DFT results

- orthorhombic lithium aluminum selenide (LiAlSe2) (Pna21): at 1064 nm, r²SCAN carried to HSE06's gap by Miller's rule largest d for like polarisations at 1064 nm 5.70 pm/V, powder's d at 1064 nm 3.53 pm/V, phase-matched d²/n³ at 1064 nm 0.00 pm²/V², phase-matched effective d at 1064 nm in the best direction 0.00 pm/V